DFT results

Formula, Space group, System, Method, Remark, Result
La4N2Te3, Pnma, -, r2SCAN+rVV10, -, average on-site IFC (La) 144 N/m; average on-site IFC (N) 142 N/m; average on-site IFC (Te) 71 N/m
ordered AlSb0.5As0.5, P-4m2, antimony vacancy (V_Sb), r2SCAN+rVV10 with HSE06 band edges, further charges may be stable, (+/−) thermodynamic transition level above the valence band edge 0.48 eV; (+/−) thermodynamic transition level below the conduction band edge 0.85 eV
barium magnesium plutonium sulfide Ba2MgPuS5, Cmc21, -, r2SCAN+rVV10 shifted to the HSE06 gap, -, na(589 nm) 2.68; refractive index along the b axis at 589 nm 2.47; c-axis refractive index at 589 nm 2.41
hafnium tin oxide Hf3SnO8, P2, "oxygen vacancy (V_O), site 2e at 0.23 0.92 0.33, in the growth that favours it most", r2SCAN with HSE06 band edges, further charges may be stable, formation energy for EF in the middle of the band gap 1.87 eV
SrMg2CuAu4 intermetallic, R-3m, -, r²SCAN, -, volume 20 Å3/atom
gold bromide AuBr2, P-1, -, HSE06, -, calculated smallest direct gap 1.46 eV
Sc4AsTe3, Cmmm, -, r²SCAN, -, 400–700 nm absorption cross section per volume of a sphere in water in the small-particle limit 13 μm²/μm³; 700–1350 nm absorption cross section per volume of a sphere in water in the small-particle limit 13 μm²/μm³
LaNiGe2Si, I4mm, -, PBEsol, -, lowest optical-branch frequency at the BZ center (negative for an imaginary mode) 114.7 cm⁻¹; ab-plane electron-phonon resistivity at 300 K 9.423 micro-ohm cm; c-axis ρe-ph at 300 K 33.80 micro-ohm cm; total EPC strength λ 0.233; 300 K electron mean free path 15.62 nm
CuAgN2C2O2, C2/m, -, RPA@r2SCAN, doubtful: the cell and its end members may not have kept one structure, alloy formation enthalpy from the Cmcm parent compounds AgNCO and CuNCO -3.018 meV/atom
ordered Mg0.2Cd0.8O, I-4, -, r²SCAN, -, specific heat at constant volume at 298 K 0.372 kJ/(kg K)
Ca2Ge3O8, C2/m, "oxygen vacancy (V_O), site 8j at 0.1 0.22 0.89", r2SCAN with HSE06 band edges, further charges may be stable, (2+/0) thermodynamic transition level above the valence band edge 2.86 eV; (2+/0) thermodynamic transition level below the conduction band edge 2.20 eV
potassium palladium oxide KPd2O3, R-3m, p-type conduction, r2SCAN+SOC, "The undoped crystal's own electrons and holes change the coefficient by 10 μV/K or more up to 10¹⁹ per cm³ at 600 K and up to 10²⁰ at 900 K, and the second set's often at heavier doping and lower temperature too. Those values hang on the gap, and on giving electrons and holes the same relaxation time. r2SCAN usually makes a gap too narrow. HSE06 gives these bands a gap of 1.71 eV", Seebeck coefficient at 300 K and a carrier concentration of 1e+18 cm⁻³ 590 μV/K; Seebeck coefficient at 300 K and a carrier concentration of 1e+19 cm⁻³ 392 μV/K; Seebeck coefficient at 300 K and a carrier concentration of 1e+20 cm⁻³ 197 μV/K; Seebeck coefficient at 300 K and a carrier concentration of 1e+21 cm⁻³ 56 μV/K
sodium niobium oxide NaNb13O33, C2/m, -, HSE06, -, calculated E_gap 3.2 eV
ordered Ag2Te0.5S0.5, C2/c, -, r²SCAN, -, number of electrons in occupied 3p states per S atom 5.0; occupied S 3p band center relative to the Fermi level -3.89 eV
GaBN2, P-4m2, +2% uniaxial strain along [110], HSE06, -, cell length a 2.835 Å; c 4.191 Å; mass density 5.354 g/cm^3; average nearest-neighbour interatomic distance 1.709 Å; minimum first-shell distance around N 1.647 Å; longest N–neighbour distance in the first coordination sphere 1.647 Å
Zr2AtCl5, Amm2, -, r2SCAN+SOC, -, SOC-induced valence-band spin splitting 7 meV; k-linear spin-splitting coefficient of the valence band 0.66 eV Å; SOC-induced conduction-band spin splitting 1 meV